With the RPA on the spins' coupling (on r2SCAN+U's orbitals), we obtain for AgMn2GaTe4 (C2) a RPA energy difference ΔE = E(AFM) − E(FM) of -254 meV per magnetic atom.
Calculations on Ca3MgMnO6 (R-3c) with the RPA on the spins' coupling (on r2SCAN+U's orbitals) yield a RPA energy difference ΔE = E(AFM) − E(FM) of -6 meV per magnetic atom.